Computed values

Li2UPuF8 (I-4) by r²SCAN+U => ⟨q_Bader⟩(Li) 0.92 e, ⟨q_Bader⟩(U) 2.40 e, ⟨q_Bader⟩(Pu) 2.35 e, ⟨q_Bader⟩(F) -0.82 e
monoclinic UH2Br2 (No. 12) by r²SCAN+rVV10 => ⟨q_Bader⟩(U) 2.07 e, ⟨q_Bader⟩(H) -0.50 e, ⟨q_Bader⟩(Br) -0.53 e
monoclinic Cs3Sc2NpSe6 (No. 12) by r²SCAN+rVV10 => ⟨q_Bader⟩(Cs) 0.76 e, ⟨q_Bader⟩(Sc) 1.82 e, ⟨q_Bader⟩(Np) 1.81 e, ⟨q_Bader⟩(Se) -1.29 e
monoclinic Sn5Po6 (No. 12) by r²SCAN+rVV10 => ⟨q_Bader⟩(Sn) 0.50 e, ⟨q_Bader⟩(Po) -0.41 e